Simulation summary

[r2SCAN meta-GGA] La2Pt3Sn (space group P63/mmc, No. 194): hull distance = 77 meV atom⁻¹, cohesive energy = 5.78 eV atom⁻¹, DOS(EF) = 0.78 per eV per atom, γ_bare = 11.04 mJ/(mol K²), calculated density = 11.17 g/cm^3, heat of formation with spin-orbit effects included = -1.063 eV atom⁻¹
[r2SCAN meta-GGA] Ta5Ge (space group Cmmm, No. 65): hull distance = 104 meV atom⁻¹, cohesive energy = 7.40 eV atom⁻¹, DOS(EF) = 0.58 per eV per atom, γ_bare = 8.16 mJ/(mol K²), calculated density = 15.48 g/cm^3, heat of formation with spin-orbit effects included = -0.124 eV atom⁻¹
[r2SCAN meta-GGA] Mg2Pd5Bi (space group Pbam, No. 55): hull distance = 0.0 meV atom⁻¹, cohesive energy = 3.80 eV atom⁻¹, DOS(EF) = 0.39 per eV per atom, γ_bare = 7.36 mJ/(mol K²), calculated density = 9.93 g/cm^3, heat of formation with spin-orbit effects included = -0.501 eV atom⁻¹
[r2SCAN meta-GGA] Mg2Rh3Ir3B4 (space group Pm, No. 6): hull distance = 0.0 meV atom⁻¹, cohesive energy = 5.99 eV atom⁻¹, DOS(EF) = 0.18 per eV per atom, γ_bare = 5.0 mJ/(mol K²), calculated density = 10.78 g/cm^3, heat of formation with spin-orbit effects included = -0.485 eV atom⁻¹
[r2SCAN meta-GGA] Hf2AlB6 (space group P6/mmm, No. 191): hull distance = 75 meV atom⁻¹, cohesive energy = 6.60 eV atom⁻¹, DOS(EF) = 0.15 per eV per atom, γ_bare = 3.15 mJ/(mol K²), calculated density = 8.78 g/cm^3, heat of formation with spin-orbit effects included = -0.659 eV atom⁻¹
[r2SCAN+rVV10] PdSbTe4 (space group P2/m, No. 10): hull distance = 49 meV atom⁻¹, cohesive energy = 3.06 eV atom⁻¹, DOS(EF) = 0.47 per eV per atom, γ_bare = 6.66 mJ/(mol K²), calculated density = 7.37 g/cm^3, heat of formation with spin-orbit effects included = -0.178 eV atom⁻¹
[r2SCAN meta-GGA] Ta4CSe5 (space group C2/m, No. 12): hull distance = 22 meV atom⁻¹, cohesive energy = 6.08 eV atom⁻¹, DOS(EF) = 0.21 per eV per atom, γ_bare = 4.8 mJ/(mol K²), calculated density = 9.69 g/cm^3, heat of formation with spin-orbit effects included = -0.870 eV atom⁻¹
[r2SCAN meta-GGA] MgRuIn4 (space group I4/mcm, No. 140): hull distance = 83 meV atom⁻¹, cohesive energy = 3.06 eV atom⁻¹, DOS(EF) = 0.58 per eV per atom, γ_bare = 8.22 mJ/(mol K²), calculated density = 7.46 g/cm^3
[r2SCAN meta-GGA] Ta2CoB2 (space group Immm): hull distance = 29 meV atom⁻¹, cohesive energy = 7.30 eV atom⁻¹, DOS(EF) = 0.38 per eV per atom, γ_bare = 4.55 mJ/(mol K²), calculated density = 13.43 g/cm^3, heat of formation with spin-orbit effects included = -0.695 eV atom⁻¹
[r2SCAN meta-GGA] Si64Se (space group P-43m, No. 215): hull distance = 96 meV atom⁻¹, cohesive energy = 4.55 eV atom⁻¹, DOS(EF) = 0.10 per eV per atom, γ_bare = 16.2 mJ/(mol K²), calculated density = 2.38 g/cm^3
[r2SCAN+U] Ca15NiIr4O24 (space group C2, No. 5): hull distance = 42 meV atom⁻¹, DOS(EF) = 0.19 per eV per atom, γ_bare = 19.8 mJ/(mol K²), calculated density = 5.45 g/cm^3, heat of formation with spin-orbit effects included = -2.585 eV atom⁻¹
[r2SCAN meta-GGA] SrCu6Sn6 (space group Immm, No. 71): hull distance = 137 meV atom⁻¹, cohesive energy = 3.46 eV atom⁻¹, DOS(EF) = 0.31 per eV per atom, γ_bare = 9.4 mJ/(mol K²), calculated density = 7.99 g/cm^3, heat of formation with spin-orbit effects included = -0.013 eV atom⁻¹
[r2SCAN meta-GGA] V6Mo5Co (space group Immm, No. 71): hull distance = 30 meV atom⁻¹, cohesive energy = 5.19 eV atom⁻¹, DOS(EF) = 0.60 per eV per atom, γ_bare = 17.0 mJ/(mol K²), calculated density = 8.40 g/cm^3
[r2SCAN meta-GGA] Fe7Co (space group Pmmm): hull distance = 3 meV atom⁻¹, cohesive energy = 4.74 eV atom⁻¹, DOS(EF) = 0.60 per eV per atom, γ_bare = 11.28 mJ/(mol K²), calculated density = 8.05 g/cm^3
[r2SCAN meta-GGA] La2Pt4Ga3Ge (space group P-4m2): hull distance = 0.0 meV atom⁻¹, cohesive energy = 5.37 eV atom⁻¹, DOS(EF) = 0.50 per eV per atom, γ_bare = 11.7 mJ/(mol K²), calculated density = 11.41 g/cm^3, heat of formation with spin-orbit effects included = -1.050 eV atom⁻¹
[r2SCAN meta-GGA] SrY5 (space group Amm2): hull distance = 101 meV atom⁻¹, cohesive energy = 3.63 eV atom⁻¹, DOS(EF) = 0.93 per eV per atom, γ_bare = 13.08 mJ/(mol K²), calculated density = 4.09 g/cm^3